{"compound": "anti-K2NiF4-type Ca4Bi2O(001) with a tetragonal ScVO4(110) overlayer", "method": "r²SCAN+rVV10", "W_sep [J m-2]": 0.82, "shortest nearest-neighbor distance across the interface [Å]": 2.28, "interfacial dipole energy [eV]": 1.60}
{"compound": "AlAg8", "space_group": "I4/mmm, no. 139", "system": "(100) face, 17.1 Å film", "method": "HISS", "electron work function [eV]": 4.05}
{"compound": "Pd3Y2Mg", "space_group": "P4/mmm, no. 123", "method": "r²SCAN", "ΔHf [eV per atom]": -0.83}
{"compound": "BaO2", "space_group": "Pnma, no. 62", "method": "r²SCAN", "stiffness matrix element C11 [GPa]": 103, "stiffness matrix element C12 [GPa]": 44.3, "stiffness matrix element C13 [GPa]": 44.2, "stiffness matrix element C22 [GPa]": 146, "stiffness matrix element C23 [GPa]": 36.2, "stiffness matrix element C33 [GPa]": 105}
{"compound": "1T-PtS2", "space_group": "P-3m1, no. 164", "system": "point defect Eu_{Pt}, in the growth that favours it most", "method": "r²SCAN+rVV10 with HSE06 band edges", "formation energy with the Fermi level at midgap [eV]": 2.06}
{"compound": "Cu2CeLa3O8", "space_group": "P4mm, no. 99", "method": "r²SCAN+U", "Ce 4f electron count per atom (filled states)": 0.9, "barycentre of the filled part of the Ce 4f band referenced to the Fermi energy [eV]": -1.95, "Cu 3d electron count per atom (filled states)": 9.4, "barycentre of the filled part of the Cu 3d band referenced to the Fermi energy [eV]": -2.72, "O 2p electron count per atom (filled states)": 4.8, "barycentre of the filled part of the O 2p band referenced to the Fermi energy [eV]": -3.50}
{"compound": "Sr4HgSn2", "space_group": "R-3m", "system": "Sb substituting for Sn, 1 in 8", "method": "MS1", "largest atomic spin magnetic moment [Bohr magnetons]": 0.021}
{"compound": "InAuTe2", "space_group": "I-42m, no. 121", "experiment": "InAuTe2 (chalcopyrite, I-42d): refractive index 3.3 (film, at 650 nm)", "method": "HSE", "electronic contribution to the dielectric constant": 8.13, "refractive index": 2.85, "n_max − n_min": 0.182, "reflectance in the transparent region below the gap": 0.231, "high-frequency polarizability α∞ [Å³ per formula unit]": 22.4}
{"compound": "Sn3TeSe6", "space_group": "P21/m", "method": "r²SCAN+rVV10", "average volume per atom [Å3/atom]": 27.9}
{"compound": "Sn5S2Se2Te", "space_group": "R3m, no. 160", "method": "r²SCAN", "calculated bandgap [eV]": 0.29}
{"compound": "CdZnTe2", "space_group": "I-42d", "method": "HSE06 + SOC", "intrinsic Seebeck coefficient at 900 K with DOS scattering [μV/K]": -894}
{"compound": "Zr3TiIn", "space_group": "Cmcm", "method": "r²SCAN", "plasma energy ħω_p [eV]": 2.63, "Fermi velocity vF (rms) [×10⁵ m/s]": 2.42, "resistivity–mean free path product (ρλ) [×10⁻¹⁶ Ω m²]": 18.7, "lowest Drude plasma frequency [eV]": 1.92, "largest principal value of ωp [eV]": 3.02, "ρ × λ (best axis) [×10⁻¹⁶ Ω m²]": 15.0}